When rhombohedral La2Mn2Fe15 in #166 is calculated with DFT-r2SCAN, the energy above the hull (EAH) is 112 meV atom⁻¹, the energy of cohesion is 4.33 eV per atom, the density of states at the Fermi energy is 0.70 per eV per atom, the bare linear specific-heat coefficient γb is 31.3 mJ/(mol K²) and the calculated density is 7.34 g cm⁻³.

When Li2Sn(OH)6 in P21/c is calculated with DFT-r2SCAN, the constant-volume heat capacity at 50 K is 22 J/(mol K), the constant-volume heat capacity at 100 K is 69 J/(mol K), the constant-volume heat capacity at 200 K is 150 J/(mol K), the constant-volume heat capacity at 298 K is 204 J/(mol K), the constant-volume heat capacity at 600 K is 280 J/(mol K) and the constant-volume heat capacity at 1000 K is 315 J/(mol K).